Task: estimate the r2SCAN result for Mg5InTe6 (R-3m).
Answer: cell volume (hexagonal axes) 973.8 Å³ and number of atoms in the cell 36

Q: What does PBEsol give for SrRu2GeP (I4mm)?
A: The volume of the conventional unit cell (10 atoms) is 177.8 Å³.

Task: estimate the r²SCAN+rVV10 result for cesium silver indium chloride double perovskite (Fm-3m).
Answer: volume of the unit cell (40 atoms) 1133 Å³ and volume per atom 28.32 Å³

Q: What does r2SCAN give for titanium monosilicide (Cmmm)?
A: The conventional cell volume (4 atoms) is 57.61 Å³.